DFT results

band alignment in G0W0 (on r²SCAN's bands) predicts that the (101) facet of Al₂RbCs₂AsSe₃ [No. 62] has a surface IP (G0W0) of 3.60 eV and an EA (G0W0, most stable surface) of 0.67 eV.

G0W0 from r²SCAN, with the vacuum from r²SCAN gives the (100) surface of B-Ta2O5 [C2/c] (remark: about 0.6 eV less on a face of like energy) a surface IP (G0W0) of 9.05 eV and a depth of the G0W0 quasiparticle conduction band edge below the vacuum level of 4.05 eV. In the lab, Ta2O5 (phase not stated) shows a surface electron affinity of 3.2 eV.